DFT results

When the (101) surface of Sn4SbAs2 (space group I-42m) (15.7 Å film) is calculated with HSE06, the work function is 4.29 eV.
When NiCu₅ (space group P2/m) is calculated with LDA, the density of states within about 0.2 eV of the Fermi energy is 0.413 states/eV per atom.
We ran PET-OMat-S (machine-learned potential) on D022 TiAl3 (space group I4/mmm) and found that its volume per atom is 15.8 A^3/atom.
We ran r²SCAN+rVV10 and PBEsol+U on Zn₄MnTe₅ (space group Cm) and found that its electronic contribution to the dielectric constant is 8.56, its lattice contribution to the permittivity ε_latt is 2.41, its index of refraction (n) is 2.92, its birefringence is 0.011, its sub-gap reflectivity R is 0.241 and its electronic polarizability α_e is 49.0 Å³ per formula unit.